Computed values

Formula	Symmetry	Functional	Cell volume per atom [Å³/atom]
ordered Sr0.5Ca0.5La	P4mm, no. 99	r²SCAN	43.4
rhodium monoboride	Pnma, no. 62	r²SCAN	9.7
InScAl3N5	R3m	AM05	12.2
ordered Al4.5In1.5N	P-3m1, no. 164	PBEsol+SOC	17.3